Calculated properties

Crystal, Symmetry, Case, Functional, Remark, Result, observed
ScVO4 (scandium vanadium oxide), #63, -, r2SCAN, -, high-frequency dielectric constant 4.12; lattice contribution to the static dielectric constant 9.26; refractive index n 2.03; double refraction 0.073; optical reflectivity at photon energies below Eg 0.116; electronic part of the polarisability (αel) 9.51 Å³ per formula unit, -
Pb2CdSnTe4 (lead cadmium tin telluride), #99, P4mm order with 29% unlike pairs, r2SCAN, -, average volume per atom 33 Å³/atom, -
cubic BaF2, Fm-3m, (111) surface, r2SCAN, -, surface energy per unit area 0.3 J/m2, "surface energy 0.28 J/m² ((111) face, extrapolated to 0 K, cleavage or contact angle)"
AgCuIn2Se4 (silver copper indium selenide), #82, -, r2SCAN+rVV10, -, dω_max/dP 5.6 cm-1/GPa; mode gamma of the highest-energy phonon 1.55; minimum mode Grüneisen parameter for frequencies at or above 50 cm-1 -1.1; bulk modulus B 60 GPa, -
Sc2Se2O6ClF, Pm, -, PBEsol, -, min. optical phonon freq. at Γ (imag. as negative) 56.56 cm-1; average ε∞ 3.465; isotropically averaged refractive index n(λ → ∞) 1.861, -
kieserite-type MgSeO4·H2O, -, -, HSE06, -, computed direct band gap 5.88 eV; computed energy gap including spin-orbit interaction 5.88 eV, -
Ti-Fe-Ni compound TiFe3Ni12, #123, -, r2SCAN, -, Bader partial charge averaged over Ti sites 1.45 e; Bader partial charge averaged over Fe sites 0.53 e; Bader partial charge averaged over Ni sites -0.25 e, -
cubic LaMg2(110)/tetragonal CdSnAs2(110) interface, -, -, r2SCAN+rVV10, -, minimum interfacial distance 2.59 angstrom; interface dipole potential step ΔV -1.03 eV, -
Y-Ni-Pt compound Y4Ni3Pt, #6, -, r2SCAN, -, partial DOS of Y 4d states at EF per eV and Y atom 0.81; partial DOS of Ni 3d states at EF per eV and Ni atom 0.32; partial DOS of Pt 5d states at EF per eV and Pt atom 0.13, -
AgMnCrS4, Imma, -, r2SCAN, -, magnetic moment at the Ag site -0.06 μB; magnetic moment at the Mn site 3.28 μB; magnetic moment at the Cr site 2.74 μB, -
beta-Si3N4, -, B_Si–O_i center, r2SCAN, the host may rearrange around B_Si–O_i(-3); B_Si–O_i can rearrange into a lower defect, metastable (2-/3-) level relative to the valence band maximum 1.70 eV, -
Cs2S3 (cesium sulfide), #36, -, r2SCAN and r2SCAN+rVV10, -, refractive index for polarisation parallel to the a-axis 2.053; nb 1.840; refractive index for polarisation parallel to the c-axis 1.869, -